First-principles data

Calculations on Pr$_{2}$Ti$_{2}$O$_{5}$S$_{2}$ (I4/mmm) with DFT (r2SCAN) yield an enthalpy of formation of -3.14 eV per atom.

With DFT (r2SCAN), we obtain for BaMgCoN$_{2}$ (C2/m) an enthalpy of formation of -0.50 eV per atom.

With vdW-DF3-opt2, we obtain for K$_{2}$AgVS$_{4}$ (Fddd) an enthalpy of formation of -1.00 eV per atom.

Calculations on NaZnI$_{3}$ (C2/m) with r2SCAN+rVV10 yield an enthalpy of formation of -1.15 eV per atom.

Calculations on LiCdBi (F$\bar{4}$3m) with DFT (LDA) yield an enthalpy of formation of -0.28 eV per atom.

With r2SCAN+rVV10, we obtain for ScPd2Bi (Fm-3m) an enthalpy of formation of -0.70 eV per atom.

Calculations on pyrochlore Y2Hf2O7 (Fd-3m) with DFT (r2SCAN) yield an enthalpy of formation of -3.83 eV per atom.

With PET-MAD-S 1.6 (machine-learned potential), we obtain for Al$_{4}$NP$_{2}$Sb (Pmm2) an enthalpy of formation of -0.53 eV per atom.